Task: estimate the DFT-r2SCAN result for CaLa3Fe intermetallic (Pm-3m, #221).
Answer: reflectance (450 nm) 55 %, reflectance (550 nm) 59 %, reflectance (633 nm) 59 % and reflectance (650 nm) 58 %

Q: What does DFT-r2SCAN give for the hafnium nickel silicide HfNi6Si4 (P-6m2, #187)?
A: The reflectance (450 nm) is 45 %, the reflectance (550 nm) is 46 %, the reflectance (633 nm) is 49 % and the reflectance (650 nm) is 49 %.

Task: estimate the DFT-r2SCAN result for Mn6Sn2CN (P4/mmm).
Answer: reflectance (450 nm) 43 %, reflectance (550 nm) 46 %, reflectance (633 nm) 51 % and reflectance (650 nm) 52 %

Task: estimate the DFT-r2SCAN result for CoNiPd6 intermetallic (P4/mmm, #123).
Answer: reflectance (450 nm) 64 %, reflectance (550 nm) 68 %, reflectance (633 nm) 71 % and reflectance (650 nm) 72 %

Task: estimate the DFT-r2SCAN result for CoBe3 (I4/mmm).
Answer: reflectance (450 nm) 46 %, reflectance (550 nm) 51 %, reflectance (633 nm) 53 % and reflectance (650 nm) 53 %

Task: estimate the DFT-r2SCAN result for the iron cobalt aluminum germanide FeCoAlGe (F-43m, #216).
Answer: reflectance (450 nm) 45 %, reflectance (550 nm) 49 %, reflectance (633 nm) 54 % and reflectance (650 nm) 54 %

Task: estimate the DFT-r2SCAN result for ScZrGa2 (Amm2).
Answer: reflectance (450 nm) 39 %, reflectance (550 nm) 47 %, reflectance (633 nm) 48 % and reflectance (650 nm) 48 %

Q: What does DFT-r2SCAN give for Rh2Pt4Sb (C2/m)?
A: The reflectance (450 nm) is 64 %, the reflectance (550 nm) is 69 %, the reflectance (633 nm) is 69 % and the reflectance (650 nm) is 69 %.